Simulation summary

Compound	Space group	Method	Remark	Result
CrNiP2	P63/mmc	r²SCAN	-	total spin moment 0.00 μB per formula unit
tetragonal Al2 Au3 Cu1 Ga2 Te8	P-4, tetragonal	r²SCAN	-	net magnetic moment 0.00 μB/formula unit
rhombohedral La3 Mo1 O6	R-3, rhombohedral	LAK	not the ground state	magnetic moment per formula unit 3.0 μB
tetragonal Al2 La1 Zn2	I4/mmm, tetragonal	GGA-PBE	-	net moment 0.00 μB/formula unit